Crystal & Symmetry & Theory & Result \\
\hline
PtYGe & Pnma & r2SCAN & rms displacement along one axis at 298 K (Y) 0.078 Å; rms displacement along one axis at 298 K (Pt) 0.079 Å; rms displacement along one axis at 298 K (Ge) 0.079 Å \\
ordered CuIn₀.₅Ga₀.₅S₂ & I4̄ & r2SCAN & rms displacement along one axis at 298 K (Cu) 0.124 Å; rms displacement along one axis at 298 K (In) 0.099 Å; rms displacement along one axis at 298 K (Ga) 0.093 Å; rms displacement along one axis at 298 K (S) 0.093 Å \\
In₂Sr₃As₄ & C2/c & r2SCAN+rVV10 & rms displacement along one axis at 298 K (Sr) 0.120 Å; rms displacement along one axis at 298 K (In) 0.101 Å; rms displacement along one axis at 298 K (As) 0.104 Å \\
Ti₄SrO₈ & P1̄ & r2SCAN+U & rms displacement along one axis at 298 K (Sr) 0.105 Å; rms displacement along one axis at 298 K (Ti) 0.076 Å; rms displacement along one axis at 298 K (O) 0.082 Å \\
ordered CrTeBr₀.₅Cl₀.₅ & Pmm2 & r2SCAN+rVV10 & rms displacement along one axis at 298 K (Cr) 0.094 Å; rms displacement along one axis at 298 K (Te) 0.093 Å; rms displacement along one axis at 298 K (Br) 0.123 Å; rms displacement along one axis at 298 K (Cl) 0.121 Å \\
Na₃GeTe₃ & P2₁/c & r2SCAN+rVV10 & rms displacement along one axis at 298 K (Na) 0.215 Å; rms displacement along one axis at 298 K (Ge) 0.126 Å; rms displacement along one axis at 298 K (Te) 0.166 Å \\
Ta4Ni2C & Fd-3m & r2SCAN & rms displacement along one axis at 298 K (Ta) 0.058 Å; rms displacement along one axis at 298 K (Ni) 0.071 Å; rms displacement along one axis at 298 K (C) 0.060 Å \\
Cs2Pb2O3 & I213 & r2SCAN+rVV10 & rms displacement along one axis at 298 K (Cs) 0.137 Å; rms displacement along one axis at 298 K (Pb) 0.122 Å; rms displacement along one axis at 298 K (O) 0.156 Å \\
Ta₃SnS₆ & P6₃/mcm & r2SCAN & rms displacement along one axis at 298 K (Sn) 0.118 Å; rms displacement along one axis at 298 K (Ta) 0.065 Å; rms displacement along one axis at 298 K (S) 0.075 Å \\
β-magnesium dichloride & P3̄m1 & r2SCAN+rVV10 & rms displacement along one axis at 298 K (Mg) 0.122 Å; rms displacement along one axis at 298 K (Cl) 0.119 Å \\
DyCuS2 & Pnma & r2SCAN & rms displacement along one axis at 298 K (Dy) 0.090 Å; rms displacement along one axis at 298 K (Cu) 0.130 Å; rms displacement along one axis at 298 K (S) 0.092 Å \\
CaAlSiO4F & C2/c & r2SCAN & rms displacement along one axis at 298 K (Ca) 0.090 Å; rms displacement along one axis at 298 K (Al) 0.060 Å; rms displacement along one axis at 298 K (Si) 0.056 Å; rms displacement along one axis at 298 K (O) 0.074 Å; rms displacement along one axis at 298 K (F) 0.078 Å \\
CaWO4 & I41/a & r2SCAN & rms displacement along one axis at 298 K (Ca) 0.084 Å; rms displacement along one axis at 298 K (W) 0.076 Å; rms displacement along one axis at 298 K (O) 0.097 Å \\
Na₃AlH₂P₂O₉ & C2/m & r2SCAN & rms displacement along one axis at 298 K (Na) 0.156 Å; rms displacement along one axis at 298 K (Al) 0.074 Å; rms displacement along one axis at 298 K (H) 0.156 Å; rms displacement along one axis at 298 K (P) 0.077 Å; rms displacement along one axis at 298 K (O) 0.100 Å \\
BaUO₄ (barium uranate) & Pbcm & r2SCAN & rms displacement along one axis at 298 K (Ba) 0.093 Å; rms displacement along one axis at 298 K (U) 0.064 Å; rms displacement along one axis at 298 K (O) 0.105 Å \\
CrAlCu₂O₄ & P3̄m1 & r2SCAN+U & rms displacement along one axis at 298 K (Cu) 0.092 Å; rms displacement along one axis at 298 K (Al) 0.060 Å; rms displacement along one axis at 298 K (Cr) 0.057 Å; rms displacement along one axis at 298 K (O) 0.065 Å \\
BaRbPS₄ & Pnma & r2SCAN+rVV10 & rms displacement along one axis at 298 K (Rb) 0.193 Å; rms displacement along one axis at 298 K (Ba) 0.120 Å; rms displacement along one axis at 298 K (P) 0.115 Å; rms displacement along one axis at 298 K (S) 0.141 Å \\
Re₇U₄Si₆ & Im3̄m & r2SCAN & rms displacement along one axis at 298 K (U) 0.058 Å; rms displacement along one axis at 298 K (Re) 0.052 Å; rms displacement along one axis at 298 K (Si) 0.063 Å \\
B2 TlNd & - & r2SCAN & rms displacement along one axis at 298 K (Nd) 0.122 Å; rms displacement along one axis at 298 K (Tl) 0.136 Å \\
Er₂SrS₄ & Pnma & r2SCAN & rms displacement along one axis at 298 K (Sr) 0.098 Å; rms displacement along one axis at 298 K (Er) 0.083 Å; rms displacement along one axis at 298 K (S) 0.089 Å \\
CsNa₃P₄O₁₂·4H₂O & Imm2 & r2SCAN & rms displacement along one axis at 298 K (Cs) 0.190 Å; rms displacement along one axis at 298 K (Na) 0.127 Å; rms displacement along one axis at 298 K (H) 0.200 Å; rms displacement along one axis at 298 K (P) 0.104 Å; rms displacement along one axis at 298 K (O) 0.138 Å \\
BaAs & P6̄2m & r2SCAN+rVV10 & rms displacement along one axis at 298 K (Ba) 0.109 Å; rms displacement along one axis at 298 K (As) 0.115 Å \\
RhBaF₅ & P2₁2₁2₁ & r2SCAN & rms displacement along one axis at 298 K (Ba) 0.100 Å; rms displacement along one axis at 298 K (Rh) 0.082 Å; rms displacement along one axis at 298 K (F) 0.117 Å \\
Te₄O₉ & R3̄ & r2SCAN+rVV10 & rms displacement along one axis at 298 K (Te) 0.081 Å; rms displacement along one axis at 298 K (O) 0.101 Å \\